DFT results

Bi6SeO12 [R-3], interstitial H (H_{i}), host decomposition products as atomic reservoirs by r2SCAN with HSE06 band edges (remark: further charges may be stable) -> E_f(q = +1, E_F = E_VBM) -0.96 eV, E_f(q = -1, E_F = E_VBM) 1.69 eV
SrHg2O2Cl2 [P21/c], interstitial H (H_{i}), host decomposition products as atomic reservoirs by r2SCAN with HSE06 band edges (remark: further charges may be stable) -> E_f(q = +1, E_F = E_VBM) -1.03 eV, E_f(q = -1, E_F = E_VBM) 4.55 eV
1T-ZrS2, Nd replacing Zr (Nd_{Zr}), in the growth environment that most promotes this defect by r2SCAN+rVV10 with HSE06 band edges (remark: further charges may be stable) -> E_f(q = +2, E_F = E_VBM) 1.58 eV, E_f(q = +1, E_F = E_VBM) 2.12 eV, E_f(q = -1, E_F = E_VBM) 2.63 eV
Sr3ZnPdO6 [R-3c], O vacancy (V_{O}), in the growth environment that most promotes this defect by r2SCAN with HSE06 band edges -> E_f(q = +1, E_F = E_VBM) -0.16 eV, E_f(q = 0, E_F = E_VBM) 1.58 eV, E_f(q = -1, E_F = E_VBM) 4.52 eV
Zn3In2Se6 [R3], Se antisite on the Zn site (Se_{Zn}), in the growth environment that most promotes this defect by r2SCAN+rVV10 with HSE06 band edges (remark: further charges may be stable) -> E_f(q = +2, E_F = E_VBM) 0.81 eV, E_f(q = +1, E_F = E_VBM) 0.91 eV, E_f(q = 0, E_F = E_VBM) 1.35 eV, E_f(q = -1, E_F = E_VBM) 2.90 eV, E_f(q = -2, E_F = E_VBM) 4.45 eV
ZnTiF6 [R-3], Ta replacing Ti (Ta_{Ti}), in the growth environment that most promotes this defect by r2SCAN with HSE06 band edges (remark: further charges may be stable; Its formation energy is below zero at every Fermi level, so either the crystal takes up this defect in bulk, or a competing phase that would limit it isn't listed) -> E_f(q = +1, E_F = E_VBM) -5.25 eV
9R perovskite BaSiO3, O vacancy (V_{O}), lattice site 18h, frac. coords 0.14 0.86 0.56, in the growth limit where the defect forms most readily by r2SCAN with HSE06 band edges (remark: further charges may be stable) -> E_f(q = +2, E_F = E_VBM) -5.71 eV, E_f(q = +1, E_F = E_VBM) -2.06 eV, E_f(q = 0, E_F = E_VBM) 1.69 eV
CuInHfS4 [Imma], Co replacing Hf (Co_{Hf}), in the growth environment that most promotes this defect by r2SCAN with HSE06 band edges -> E_f(q = 0, E_F = E_VBM) 1.58 eV, E_f(q = -1, E_F = E_VBM) 1.60 eV, E_f(q = -2, E_F = E_VBM) 2.79 eV
BaIn2O4 [P21/c], N replacing O (N_{O}), Wyckoff site 4e at 0.46, 0.6, 0.19, growth conditions giving the lowest defect formation energy by r2SCAN with HSE06 band edges -> E_f(q = +2, E_F = E_VBM) 0.33 eV, E_f(q = 0, E_F = E_VBM) 2.57 eV, E_f(q = -1, E_F = E_VBM) 4.16 eV
Pr2O2Te [I4/mmm], interstitial H (H_{i}), in the growth environment that most promotes this defect by r2SCAN with HSE06 band edges -> E_f(q = +1, E_F = E_VBM) 0.80 eV, E_f(q = -1, E_F = E_VBM) 2.77 eV
SnF4 [I4/mmm], Sb replacing Sn (Sb_{Sn}), in the growth environment that most promotes this defect by r2SCAN+rVV10 with HSE06 band edges -> E_f(q = +1, E_F = E_VBM) -3.40 eV, E_f(q = -1, E_F = E_VBM) 5.96 eV
Pb6B10O21 [P-1], F on O's site, site 2i at 0.45 0.78 0.47, in the growth that favours it most by r2SCAN with HSE06 band edges -> E_f(q = +1, E_F = E_VBM) -1.42 eV, E_f(q = 0, E_F = E_VBM) 1.71 eV, E_f(q = -1, E_F = E_VBM) 5.88 eV